Simulation summary

We ran r2SCAN+U on A-site-ordered perovskite BiCu$_3$Cr$_4$O$_{12}$ and found that its site-projected magnetic moment of Cu is -0.65 μB, its site-projected magnetic moment of Cr is 2.00 μB and its site-projected magnetic moment of O is -0.14 μB. We ran r2SCAN+U on LiV(HPO$_4$)(PO$_4$) [P2$_1$, no. 4] and found that its site-projected magnetic moment of V is 0.79 μB. We ran r2SCAN+U+rVV10 on LiMnI4 [P2/m] and found that its site-projected magnetic moment of Mn is 4.38 μB. We ran r2SCAN+U on BiMg$_2$MnO$_6$ [R3, no. 146] and found that its site-projected magnetic moment of Bi is -0.09 μB and its site-projected magnetic moment of Mn is 2.59 μB. We ran r2SCAN meta-GGA on Am(IO$_3$)$_3$ [P2$_1$/c, no. 14] and found that its site-projected magnetic moment of Am is 5.42 μB. When NbMn$_2$B$_4$ [Immm, no. 71] is calculated with r2SCAN meta-GGA, the site-projected magnetic moment of Mn is 2.37 μB. When RbNa$_2$NpCl$_6$ [R3, no. 146] is calculated with r2SCAN+U, the site-projected magnetic moment of Np is 3.71 μB. When CsCuPu$_2$S$_4$ [Cmcm, no. 63] is calculated with r2SCAN meta-GGA, the site-projected magnetic moment of Cu is -0.05 μB and the site-projected magnetic moment of Pu is 4.73 μB. When Sc$_2$ZrCo$_3$ [P$\bar{3}$m1, no. 164] is calculated with r2SCAN meta-GGA, the site-projected magnetic moment of Zr is -0.33 μB. When RhPt$_6$Al [P4/mmm, no. 123] is calculated with r2SCAN meta-GGA, the site-projected magnetic moment of Rh is 1.00 μB. When MnAuSe4 [P2/m] is calculated with r2SCAN meta-GGA, the site-projected magnetic moment of Mn is 3.96 μB. We ran r2SCAN+U+rVV10 on KNaMoBr$_6$ [P$\bar{3}$1c, no. 163] and found that its site-projected magnetic moment of Mo is 1.64 μB. When CuMn$_3$I$_8$ [C2/m, no. 12] is calculated with r2SCAN+U+rVV10, the site-projected magnetic moment of Cu is -0.35 μB. We ran r2SCAN meta-GGA on Ni$_2$IrSn [P4/mmm, no. 123] and found that its site-projected magnetic moment of Ni is 0.47 μB and its site-projected magnetic moment of Ir is 0.10 μB. When CrNi$_{14}$Si [P4/mmm, no. 123] is calculated with r2SCAN meta-GGA, the site-projected magnetic moment of Cr is -2.58 μB. We ran r2SCAN meta-GGA on V$_3$Cr$_3$Mn$_2$ [Pmmm, no. 47] and found that its site-projected magnetic moment of Mn is 2.58 μB.